Computed values

HSE06+SOC gives electrons in BaSrZrSnO₆ [F4̄3m] a highest power factor over relaxation time (600 K) of 49 ×10¹⁰ W/(m K² s) and a highest power factor over relaxation time (900 K) of 83 ×10¹⁰ W/(m K² s).
r2SCAN+rVV10 gives Ba₃SnTe₄ [P4/mmm] a distance to the next valence band of 0.68 eV.
r2SCAN+U predicts that AlCrMoO₆ [P4₂nm] (T/K = 600) has a frequency below which heat is carried in 100 nm grains (50%) of 126 cm-1 and a frequency below which heat is carried in 100 nm grains (90%) of 300 cm-1.
DFT (r2SCAN) predicts that Zr4N [Pm-3m] has a mean Bader charge (Zr) of 0.51 e and a mean Bader charge (N) of -2.04 e.
PBEsol+DMFT at 600 K with a fixed double counting gives Co₂N (dicobalt nitride) [Pnnm] (double counting: fixed, bands: pbesol, kelvin: 600) a magnetic ions' share of the states at the poorer edge of the gap by DMFT, taken as 0 if there is no gap or a wide band sets it of 0.00 %.
DFT (PBEsol) gives ScCu₂Ag₃ [Imm2] a volume of 16 Å³/atom.
r2SCAN+D3(BJ) predicts that Hf₂VS₂Se₄ [Cm] has a volume of 23 Å³/atom.
hybrid DFT (HSE06) predicts that Ba₃Y [P6̄m2] has a volume of 53 Å³/atom.
DD-PBE0 predicts that Cs₄Pt₂S₂TeSe [Cm] (at 6 GPa) has a computed smallest direct gap of 2.364 eV.
MACE-MPA-0+D3(BJ) (machine-learned potential) gives Ba₂ScAgO₄ [P4/mmm] a volume of 18 Å³/atom.
r2SCAN+D3(BJ) gives In2SSe2 [R-3m] a lowest optical phonon at the zone centre (negative if imaginary) of -112.6 cm⁻¹.
r2SCAN0 gives Ga₄C₃ [R3̄m] a computed smallest direct gap of 3.158 eV.
DFT (r2SCAN) gives BiGaO₂S [P4mm] (remark: signs depend on the cell's orientation) an electrons' part of the Pockels coefficient (r51) of 1.66 pm/V, an electrons' part of the Pockels coefficient (r13) of 1.35 pm/V and an electrons' part of the Pockels coefficient (r33) of -0.65 pm/V.
r2SCAN+U predicts that Fe₂Cr₃O₁₂ [P2₁/c] has an electron mass (at 19° from the normal to the bc plane) of 15 m_e, an electron mass (along b) of 18 m_e and an electron mass (at 19° from c) of 42 m_e.
DFT (r2SCAN) gives CaTiIr2Ga [I-4m2] an interband ε2 (0.5 eV) of 48, an interband ε2 (0.75 eV) of 32, an interband ε2 (1 eV) of 29, an interband ε2 (1.25 eV) of 24, an interband ε2 (1.5 eV) of 15 and an interband ε2 (2 eV) of 17.
DFT (PBEsol) gives Al₆PAs₅ [C222] ((001)-plane biaxial strain: -0.75%) a lowest optical phonon at the zone centre (negative if imaginary) of 87.49 cm⁻¹, a mean lattice thermal conductivity at 300 K of 42.35 W/(m K) and a mean lattice thermal conductivity at 300 K with a single isotope of each element of 42.35 W/(m K).
hybrid DFT (HSE06) gives CaCO₃ (calcium carbonate) [P1̄] a computed least direct gap of 7.04 eV and a computed band gap with spin-orbit coupling of 6.82 eV.
DFT (r2SCAN) gives zircon (ZrSiO₄) a share of the positive part of the expansion at 300 K that modes with a negative Grüneisen parameter cancel, by r2SCAN of 15 % and a mean linear thermal expansion at 300 K in the full quasi-harmonic approximation by r2SCAN of 2.9 10⁻⁶/K. Experimentally, it has a linear thermal expansion coefficient of 4.2 10⁻⁶/K (zircon, 293 to 1273 K).
hybrid DFT (HSE06) gives TlSe-type InGaSe2 [I4/mcm] (+3.6% biaxial strain in the (001) plane) a volume of 28 Å³/atom.
DFT (r2SCAN) predicts that BaSrO4 [C2/m] has a median energy of the optical transitions of 10.35 eV.
r2SCAN+U gives MnSnGeO₅ [C2/c] a distance to the next valence band of its spin of 0.36 eV.
BEEF-vdW predicts that YGG (yttrium gallium garnet) has an elastic constant C33 of 247 GPa, an elastic constant C44 of 85.4 GPa and an elastic constant C66 of 85.4 GPa. In the lab, it shows a C44 of 95.52 GPa (garnet, single crystal).
DFT (r2SCAN) predicts that Sr₆Cr₉O₂S₂₂ [R3̄] (remark: without LO-TO splitting) has a highest zone-center phonon of 761 cm-1.
r2SCAN+rVV10 predicts that Na3Mg4Sn4 [Immm] has a magnetic moment of 0.0 μB/atom.
DFT (r2SCAN) gives the (111) facet of SmNbN₂ [Pnma] a surface energy of 1.6 J/m2.
DFT (r2SCAN) predicts that Ag₂GaAlS₄ [I4̄] (T/K = 300) has a lattice thermal conductivity within one 100 nm grain (a) of 0.78 W/(m K), a lattice thermal conductivity within one 100 nm grain (b) of 0.78 W/(m K) and a lattice thermal conductivity within one 100 nm grain (c) of 0.65 W/(m K).
DFT (r2SCAN) gives AgInSiS₄ [I4̄] a nearest neighbours (Si–S) of 2.13 Å, a nearest neighbours (In–S) of 2.48 Å and a nearest neighbours (Ag–S) of 2.55 Å.
DFT (r2SCAN) gives Ti₂₀CrAl₁₁ [P4/mmm] a magnetic moment of 0.0 μB/atom.
DFT (r2SCAN) gives Sc₂FeRhGa₄ [Amm2] a computed band gap of 0.0 eV.
DFT-LDA gives a zinc-for-gallium substitution (Zn_Ga) in Sc₂ZrGa₂ [P4/mbm] (1-in-12 replacement) a density of states within about 0.4 eV of the Fermi level of 1.145 states/eV per atom.
DFT (r2SCAN) predicts that ScHf2Rh2 [Cmcm] has a field gradient Vzz (Sc) of 1.08 ×10²¹ V/m², a field gradient's asymmetry (Sc) of 0.86, a quadrupole coupling size (Sc) of 5.75 MHz and a highest NQR line (Sc) of 1.13 MHz.
r2SCAN+rVV10 with HSE06 band edges gives a nitrogen-for-sulfur substitution (N_S) in hexagonal cadmium sulfide (growth conditions giving the lowest defect formation energy) a formation energy with Fermi level in mid gap of 2.97 eV.